First-principles data

With r²SCAN with HSE06 band edges, we obtain for Si on the N site (Si_N) in Ba₂NH [R3̄m, no. 166] (at the chemical potential limit most favorable to the defect) a formation energy E_f of the defect with charge 0 for a Fermi level at the top of the valence band of 3.75 eV and a formation energy E_f of the defect with charge -1 for a Fermi level at the top of the valence band of 5.12 eV. Calculations on Sc₂HfNi [Cmcm, no. 63] with r2SCAN yield a CIE L* of 77, a CIELAB red-green coordinate a* of 0.00, a CIE 1976 b* coordinate of 0.00 and a CIELAB chroma C* of 0.00.